DFT results

With DFT-LDA, we obtain for Be3HgSe4 [P-43m] a volume of the conventional unit cell (Z = 1) of 152.5 Å³ and a volume per atom of 19.06 Å³.
Calculations on Mn3Au3Sn2 [Amm2] with MACE-MPA-0 (machine-learned potential) yield a volume of the conventional unit cell (Z = 2) of 289.2 Å³.
Calculations on CdSc2S4 [P1] with MACE-MPA-0 (machine-learned potential) yield a volume of the conventional unit cell (Z = 2) of 382.0 Å³.
Calculations on Li2YMn2Zr2N6H [Cm] with r2SCAN meta-GGA yield a volume of the conventional unit cell of 318.1 Å³, a number of atoms in the cell of 28 and a volume per atom of 11.36 Å³.
Calculations on Cs4RhO4 [C2/m] with MACE-MPA-0 (machine-learned potential) yield a volume of the conventional unit cell (18 atoms) of 466.4 Å³.
Calculations on Ba2GaSi3 [Pmm2] with HSE06 hybrid DFT yield a volume of the conventional unit cell (Z = 1) of 154.0 Å³.
With GGA-PBEsol, we obtain for GaIn2BP4 [Amm2] a volume of the conventional unit cell of 321.8 Å³, a number of atoms in the cell of 16 and a volume per atom of 20.11 Å³.
With GGA-PBE, we obtain for Ba2TiSnO6 [Fm-3m] a volume of the conventional unit cell of 551.0 Å³ and a number of formula units Z of 4.